Calculated properties

Formula  Space group  Functional  Remark  Total magnetic moment [μB per formula unit]
Mn3Fe9CoNi2  Cm  PBEsol  doubtful; another spin order may be lower  2.13
HfCo3Si2  P6/mmm  r²SCAN  -  0.00